Computed values

Crystal & Space group & Theory & Result \\
\hline
metallic silver (Ag) & #53 & a learned potential, harmonic, on a structure that the potential relaxed and DFT didn't & minimum optical mode frequency at Γ from a machine-learning force field (MLFF, imaginary modes negative) -11 cm⁻¹; maximum phonon frequency at Γ from a machine-learned interatomic potential (no NAC) 187 cm⁻¹; MLIP-predicted frequency of the softest cell-doubling mode (negative for an unstable mode) -5 cm⁻¹; wavenumber of the largest imaginary mode from a machine-learned force field (written as negative, 0 if absent) -11 cm⁻¹; phonon ω$_{max}$ (MLIP) 194 cm⁻¹ \\
Fe$_6$Li$_3$Na$_9$P$_8$O$_{32}$ & #146 & a learned potential, harmonic, on a structure that the potential relaxed and DFT didn't & minimum optical mode frequency at Γ from a machine-learning force field (MLFF, imaginary modes negative) 52 cm⁻¹; maximum phonon frequency at Γ from a machine-learned interatomic potential (no NAC) 1148 cm⁻¹; phonon ω$_{max}$ (MLIP) 1149 cm⁻¹ \\
NiLa$_3$O$_4$ & #164 & PET-OMat, harmonic, on a structure that the potential relaxed and DFT didn't & minimum optical mode frequency at Γ from a machine-learning force field (MLFF, imaginary modes negative) 10 cm⁻¹; maximum phonon frequency at Γ from a machine-learned interatomic potential (no NAC) 536 cm⁻¹; MLIP-predicted frequency of the softest cell-doubling mode (negative for an unstable mode) 5 cm⁻¹; phonon ω$_{max}$ (MLIP) 536 cm⁻¹ \\
Nb$_4$Si & #125 & PET-MAD, harmonic, on a structure that the potential relaxed and DFT didn't & minimum optical mode frequency at Γ from a machine-learning force field (MLFF, imaginary modes negative) 26 cm⁻¹; maximum phonon frequency at Γ from a machine-learned interatomic potential (no NAC) 450 cm⁻¹; MLIP-predicted frequency of the softest cell-doubling mode (negative for an unstable mode) 9 cm⁻¹; wavenumber of the largest imaginary mode from a machine-learned force field (written as negative, 0 if absent) 0 cm⁻¹; phonon ω$_{max}$ (MLIP) 452 cm⁻¹; MLIP-predicted mean phonon wavenumber 192 cm⁻¹ \\
CuScO & R3 & PET-MAD, harmonic, on a structure that the potential relaxed and DFT didn't & minimum optical mode frequency at Γ from a machine-learning force field (MLFF, imaginary modes negative) 17 cm⁻¹; maximum phonon frequency at Γ from a machine-learned interatomic potential (no NAC) 706 cm⁻¹; MLIP-predicted frequency of the softest cell-doubling mode (negative for an unstable mode) 9 cm⁻¹; wavenumber of the largest imaginary mode from a machine-learned force field (written as negative, 0 if absent) 0 cm⁻¹; phonon ω$_{max}$ (MLIP) 706 cm⁻¹; MLIP-predicted mean phonon wavenumber 270 cm⁻¹ \\
YBaK$_2$Se$_3$I & #11 & a learned potential, harmonic, on a structure that the potential relaxed and DFT didn't & minimum optical mode frequency at Γ from a machine-learning force field (MLFF, imaginary modes negative) 42 cm⁻¹; maximum phonon frequency at Γ from a machine-learned interatomic potential (no NAC) 201 cm⁻¹; MLIP-predicted frequency of the softest cell-doubling mode (negative for an unstable mode) 22 cm⁻¹; wavenumber of the largest imaginary mode from a machine-learned force field (written as negative, 0 if absent) 0 cm⁻¹; phonon ω$_{max}$ (MLIP) 221 cm⁻¹; MLIP-predicted mean phonon wavenumber 113 cm⁻¹ \\
LaCO$_6$N & #187 & a learned potential, harmonic, on a structure that the potential relaxed and DFT didn't & minimum optical mode frequency at Γ from a machine-learning force field (MLFF, imaginary modes negative) -64 cm⁻¹; maximum phonon frequency at Γ from a machine-learned interatomic potential (no NAC) 1537 cm⁻¹; MLIP-predicted frequency of the softest cell-doubling mode (negative for an unstable mode) -59 cm⁻¹; wavenumber of the largest imaginary mode from a machine-learned force field (written as negative, 0 if absent) -64 cm⁻¹; phonon ω$_{max}$ (MLIP) 1611 cm⁻¹ \\